According to r²SCAN, Sc2VCo3 in No. 194 has an average Sc Bader charge of 1.46 e, an average V Bader charge of 0.48 e and an average Co Bader charge of -1.13 e. At the r²SCAN level, LiYb4AuO8 in No. 65 shows an average Li Bader charge of 0.90 e, an average Yb Bader charge of 2.13 e, an average Au Bader charge of 1.03 e and an average O Bader charge of -1.31 e. At the r2SCAN+rVV10 level, RbNa3Ag2Sb2 in No. 6 shows an average Rb Bader charge of 0.69 e, an average Na Bader charge of 0.81 e, an average Ag Bader charge of -0.33 e and an average Sb Bader charge of -1.24 e. According to r²SCAN, Hf5Ir3 in No. 178 has an average Hf Bader charge of 1.44 e and an average Ir Bader charge of -2.40 e. At the r²SCAN level, Pd8SiAs2 in No. 12 shows an average Pd Bader charge of -0.15 e, an average Si Bader charge of 0.88 e and an average As Bader charge of 0.15 e. According to r²SCAN, Ca3Zn9Ge2 in No. 71 has an average Ca Bader charge of 1.36 e, an average Zn Bader charge of -0.29 e and an average Ge Bader charge of -0.74 e. According to r²SCAN, Ba7Sr2 in No. 162 has an average Ba Bader charge of 0.15 e and an average Sr Bader charge of -0.46 e. At the r2SCAN+U level, Na4Sc3VO8 in No. 166 shows an average Na Bader charge of 0.86 e, an average Sc Bader charge of 2.05 e, an average V Bader charge of 1.91 e and an average O Bader charge of -1.44 e. According to r²SCAN, Ba2Au3Si in No. 25 has an average Ba Bader charge of 1.35 e, an average Au Bader charge of -0.89 e and an average Si Bader charge of -0.03 e. According to r²SCAN, BaZn2 in No. 74 has an average Ba Bader charge of 1.09 e and an average Zn Bader charge of -0.55 e. At the r2SCAN+U level, MgV4O8F4 in No. 1 shows an average Mg Bader charge of 1.79 e, an average V Bader charge of 2.32 e, an average O Bader charge of -1.01 e and an average F Bader charge of -0.74 e. At the r²SCAN level, Sc4AuIn3 in No. 123 shows an average Sc Bader charge of 1.37 e, an average Au Bader charge of -1.69 e and an average In Bader charge of -1.27 e.